Calculated properties

[r2SCAN] RhSnTe (space group P2_1/c, No. 14): stiffness coefficient c11 = 176 GPa, stiffness coefficient c12 = 61.5 GPa, stiffness coefficient c13 = 63.8 GPa, stiffness coefficient c22 = 221 GPa, stiffness coefficient c23 = 59.4 GPa, stiffness coefficient c33 = 167 GPa
[HSE06] SnSe2O6 (space group P2_1/c, No. 14): lowest q = 0 optical phonon frequency ν_opt (minus sign if imaginary) = 30.23 cm⁻¹
[MS-B86bl] MnIrO4 (space group C2/m) (remark: doubtful): density of states within about 0.2 eV of the Fermi energy = 0.400 states/eV per atom, electron spin polarization in an energy window around EF = 63.87 %, largest local magnetic moment (spin contribution) = 2.984 μ_B
[HSE06] CsFe(CO3)2 (space group R-3): calculated bandgap = 3.52 eV
[r2SCAN+rVV10] Sr3Bi2Te2S4 (space group R-3m, No. 166), at a temperature of 600 K: median mean free path of heat carriers = 12 nm, median group velocity of heat-carrying phonons = 1.6 km s⁻¹, median relaxation time of heat-carrying phonons = 8.5 ps
[r2SCAN] V2Cr2Si (space group R-3m, No. 166): volumetric mass density = 6.18 g/cm³, cohesive energy = 4.49 eV/atom, electronic density of states at the Fermi level N(EF) = 0.368 per eV per atom
[r2SCAN+U+rVV10] MoOF (space group P3m1): cell volume per atom = 12.7 A^3/atom
[r2SCAN with HSE06's shift] melt-quenched amorphous 63HfO2-23.3Al2O3-13.7La2O3 (mol%) (remark: a learned potential made the glass): calculated optical band gap Eg from the Tauc plot = 5.691 eV, refractive index n at λ = 633 nm = 1.978
[HSE06] Cs2Si2Se5 (space group C2/c): calculated bandgap = 3.54 eV
[r2SCAN] Co4PtGa5 (space group P4/mmm, No. 123): resistivity–mean free path product along the worst axis = 54.0 ×10⁻¹⁶ Ω m²
[r2SCAN] ScHf2NiIr2Al3 (space group Amm2, No. 38): stiffness coefficient c44 = 70.3 GPa, stiffness coefficient c55 = 112 GPa, stiffness coefficient c66 = 102 GPa
[HSE06] Ta3NbV2C6 (space group P4mm, No. 99): calculated bandgap = 0.00 eV
[r2SCAN+rVV10] Cs2Hg3Ge2S8 (space group P-1): average self-force constant of Cs = 24 N/m, average self-force constant of Hg = 107 N/m, average self-force constant of Ge = 262 N/m, average self-force constant of S = 127 N/m
[r2SCAN+rVV10] Ag2CuTaTe4 (space group P-42m), (110) surface, ending in half a plane of Ag2Te2 over CuTaTe2: perpendicular relaxation of the outermost tellurium atoms away from the slab's central plane = 0.00 Å, perpendicular relaxation of the outermost silver atoms away from the slab's central plane = -0.39 Å
[r2SCAN+rVV10] CsCuO (space group Cmcm, No. 63): bulk elastic modulus = 24 GPa
[r2SCAN+rVV10] 2H-cadmium diiodide (space group P-3m1, No. 164): vertical energy gap from the conduction band edge to the next band up = 2.76 eV, minimum energy spacing between the highest and second-highest valence bands near the band edge = 0.00 eV, minimum eigenvalue of the hole effective-mass tensor = 0.69 m₀, largest principal effective mass of holes = 2.56 m₀, splitting between the spin-up and spin-down valence band maxima = 0.00 eV, energy separation between the highest and second-highest valence bands at the VBM k-point = 0.26 eV